[PET-OMAD-S (machine-learned potential)] SrCd₂As₂ (C2/m, #12): cell volume (Z = 2) = 250.3 Å³